With r2SCAN+rVV10, we obtain for melt-quenched amorphous SiO₂-Al₂O₃-P₂O₅ (molar ratio 62.1:22.1:15.9) (remark: a learned potential made the glass; this method failed its lab check; its conductivities tend to be low) a κAF(100 K) of 0.447 W m-1 K-1, a κAF(150 K) of 0.616 W m-1 K-1, a κAF(200 K) of 0.734 W m-1 K-1, a κAF(250 K) of 0.820 W m-1 K-1, a κAF(400 K) of 0.976 W m-1 K-1 and a κAF(500 K) of 1.03 W m-1 K-1.
Calculations on Al4N2PSb in Cm with HISS+SOC yield a density of states within about 0.2 eV of the Fermi energy of 0.249 states/eV per atom.
With HSE12s, we obtain for ScAuAg in I4mm, #107 a cell volume per atom of 18.6 A^3/atom.
With DFT-r2SCAN, we obtain for Sc₄Fe₃Ga₁₆ in P4/mmm, #123 a Ga 4p orbital occupancy per atom of 2.2 and a DOS-weighted average of E − EF over occupied Ga 4p states of -3.81 eV.